Q: What does r²SCAN give for U4Al7Si5(101) [I4/mmm, no. 139] (a half layer of Al2Si2 termination above U2Al)?
A: The site-projected magnetic moment of the outermost U atoms is 2.40 Bohr magnetons.

Task: estimate the r²SCAN result for Sr2MnO3Cl(001) [P4/nmm, no. 129] (Cl termination above Sr).
Answer: site-projected magnetic moment of the outermost Mn atoms 3.26 Bohr magnetons

Task: estimate the r²SCAN+U result for Fe4O5(130) [Cmcm, no. 63] (a half layer of FeO termination above FeO, O, Fe, O, FeO and FeO).
Answer: site-projected magnetic moment of the outermost Fe atoms 3.27 Bohr magnetons

Q: What does r²SCAN give for MnIr8(110) [I4/mmm, no. 139] (3 Ir termination above MnIr2)?
A: The site-projected magnetic moment of the outermost Ir atoms is 0.15 Bohr magnetons and the site-projected magnetic moment of the outermost Mn atoms is 3.27 Bohr magnetons.

Task: estimate the r²SCAN+U result for hexagonal MnInO3(10-10) [P63cm, no. 185] (O termination above MnInO, O and MnInO3).
Answer: site-projected magnetic moment of the outermost Mn atoms 3.21 Bohr magnetons

Task: estimate the r²SCAN result for the (0001) surface of Fe5Ge [P-3m1] (ending in half a plane of Ge over Fe).
Answer: site-projected magnetic moment of the outermost Fe atoms 2.96 Bohr magnetons

Q: What does r²SCAN give for CoIr3(111) [C2/m, no. 12] (CoIr3 termination above CoIr3)?
A: The site-projected magnetic moment of the outermost Co atoms is 2.09 Bohr magnetons.

Task: estimate the r²SCAN result for o-Fe3B(110) (FeB termination above 2 Fe).
Answer: site-projected magnetic moment of the outermost Fe atoms 2.81 Bohr magnetons

Q: What does r²SCAN give for the (001) surface of CaCo2As2 [I4/mmm] (ending in half a plane of Ca over As)?
A: The site-projected magnetic moment of the outermost Co atoms is 0.84 Bohr magnetons.

Task: estimate the r²SCAN result for alpha-Cu3V2O8(010) [P-1, no. 2] (a half layer of Cu termination above O).
Answer: site-projected magnetic moment of the outermost Cu atoms 0.55 Bohr magnetons

Task: estimate the r²SCAN result for the (111) surface of CuZrF6 [P-1] (ending in F over 2 F).
Answer: site-projected magnetic moment of the outermost Cu atoms 0.80 Bohr magnetons

Q: What does r²SCAN+U give for Cs2CrH4F10(011) [P21/c, no. 14] (HF (out of HF2) termination above F (out of HF2) and CsH2F)?
A: The site-projected magnetic moment of the outermost Cr atoms is 1.61 Bohr magnetons.

Task: estimate the r²SCAN+U result for the (11-1) surface of Cr(SO4)F [C2/c] (ending in O over S, O and 2 O).
Answer: site-projected magnetic moment of the outermost Cr atoms 2.38 Bohr magnetons

Q: What does r²SCAN+U give for TaVO4(110) [C2/m, no. 12] (O termination above O and V)?
A: The site-projected magnetic moment of the outermost V atoms is 1.47 Bohr magnetons.

Q: What does r²SCAN+U give for the (010) surface of AgMnPO4 [P-1] (ending in Ag over O (out of AgO), Ag (out of AgO) and PO)?
A: The site-projected magnetic moment of the outermost Mn atoms is 4.14 Bohr magnetons.

Q: What does r²SCAN give for EuAuIn4(001) [Cmcm, no. 63] (a half layer of In termination above In and EuAuIn)?
A: The site-projected magnetic moment of the outermost Eu atoms is 6.91 Bohr magnetons.